Simulation summary

When LaIr$_{4}$Ge$_{2}$ (P4$_{2}$/mnm) is calculated with DFT-r2SCAN, the size of the Ge NMR quadrupolar coupling C$_{Q}$ is 23.9 MHz and the Ge NQR frequency ν$_{NQR}$ (highest line) is 3.99 MHz.
When Na$_{2}$AgCeBr$_{6}$ (C2) is calculated with DFT-HSE06, the largest sphere-integrated Ce moment magnitude is 0.99 μ_B.
We ran DFT-r2SCAN on SrYNpO6 (P-31c) and found that its ΔE$_{hull}$ is 96 meV atom⁻¹, its cohesive energy per atom is 6.21 eV/atom, its mass density is 5.81 g/cm^3 and its spin-orbit-corrected formation energy per atom is -3.225 eV/atom.
When Ca2NiAu3Ga4 (P-4m2) is calculated with DFT-r2SCAN, the electron occupation of the 3d subshell per nickel atom is 8.9, the centre of gravity of the occupied Ni 3d states with respect to the Fermi energy is -1.61 eV, the electron occupation of the 5d subshell per gold atom is 9.6, the centre of gravity of the occupied Au 5d states with respect to the Fermi energy is -5.36 eV, the electron occupation of the 4s subshell per gallium atom is 1.4 and the centre of gravity of the occupied Ga 4s states with respect to the Fermi energy is -6.56 eV.
When In0.875Al0.125As0.25P0.75/In0.5625Ga0.4375As0.5625P0.4375 on InP(110) is calculated with HSE06+SOC, the conduction-band offset (second layer minus the first layer) is -0.215 eV, the valence-band offset (first layer minus the second layer) is -0.244 eV, the theoretical band gap E$_{g}$ of the first layer is 1.348 eV and the theoretical band gap E$_{g}$ of the second layer is 0.889 eV.
We ran r²SCAN+rVV10 with HSE06 band edges on a native Na interstitial in NaSmSe$_{2}$ (R$\bar{3}$m) (under the most favorable growth conditions for the defect) and found that its midgap formation energy is 0.03 eV.
When an Au vacancy in K$_{2}$Au$_{2}$SnS$_{4}$ (P$\bar{1}$) (2i site at (0.47, 0.28, 0.18), under the growth conditions most favorable for the defect) is calculated with r²SCAN+rVV10 with HSE06 band edges, the ΔE$_{f}$(q = +1) with the Fermi energy at the VBM is 0.18 eV and the ΔE$_{f}$(q = -1) with the Fermi energy at the VBM is 1.86 eV.
When a H interstitial defect in A15 Nb$_{3}$Sb is calculated with DFT-r2SCAN, the change in total magnetic moment of the cell on adding one H atom is 0.00 μ_B.
When AgGeSbO$_{5}$ (C2/c) is calculated with DFT-r2SCAN, the modulus of elasticity in shear is 43.1 GPa, the Young's modulus is 115 GPa, the ν is 0.34, the mass density is 6.24 g/cm^3, the B is 110 GPa and the A$_{U}$ is 3.7.
We ran DFT-r2SCAN on Ba$_{2}$PdCuSn$_{4}$ (Amm2) and found that its stiffness coefficient c$_{11}$ is 102 GPa, its stiffness coefficient c$_{12}$ is 29.9 GPa, its stiffness coefficient c$_{13}$ is 45.2 GPa, its stiffness coefficient c$_{22}$ is 72.0 GPa, its stiffness coefficient c$_{23}$ is 39.8 GPa and its stiffness coefficient c$_{33}$ is 90.0 GPa.
When Na2UO4 (Pbam) is calculated with DFT-r2SCAN, the nearest-neighbour bond length d(U–O) is 1.92 Å and the nearest-neighbour bond length d(Na–O) is 2.34 Å.
We ran r²SCAN+rVV10 shifted to the HSE06 gap on Tl$_{4}$TiS$_{4}$ (P2$_{1}$/c) and found that its refractive index (589 nm, nearly ⊥ ab plane) is 2.91, its n(589 nm) at 5° from the a axis is 3.02 and its real part of the refractive index for E ∥ b at 589 nm is 3.06.
When TaNi4Cu (F-43m) is calculated with r²SCAN+SOC, the near-Fermi-level density of states (DOS, window half-width ≈ 0.4 eV) is 0.681 states/eV per atom.
When Y2NiAl7 (I41md) is calculated with DFT-r2SCAN, the mean atomic volume is 19 Å³/atom.
When SrPbGeO4 (P212121) is calculated with DFT-r2SCAN, the dominant Raman mode frequency is 239 cm^-1, the area percentage of the strongest Raman peak is 13, the Raman efficiency of the strongest peak is 99 ×10⁻⁹ per cm per sr, the combined scattering efficiency of all Raman-active modes is 780 ×10⁻⁹ per cm per sr and the ⟨ε$_{∞}$⟩ is 3.97.
When ScZr (Pnma) is calculated with DFT-r2SCAN, the free-carrier plasma energy without interband screening is 2.77 eV, the minimum unscreened plasma energy over polarizations is 2.27 eV, the lowest plasmon frequency is 8.55 eV, the solar absorptance of an opaque sample is 41 %, the visible transmittance T$_{vis}$ at a film thickness of 10 nm is 20 % and the width of the photon-energy range with hyperbolic dispersion is 0.00 eV.